Computed values

[r²SCAN+rVV10] tricadmium diarsenide (space group I-42d): unit-cell volume = 510.8 Å³, number of formula units Z = 4
[PET-OMat-S (machine-learned potential)] GdSb2 (space group P4/nmm): unit-cell volume = 170.5 Å³, number of atoms in the cell = 6, volume per atom = 28.42 Å³
[DFT (PBEsol)] BaGe4 (space group I4/mmm): unit-cell volume = 236.3 Å³, number of atoms in the cell = 10
[PET-MAD-S 1.6 (machine-learned potential)] NaSrAlH6 (space group F-43m): unit-cell volume = 407.1 Å³, number of formula units Z = 4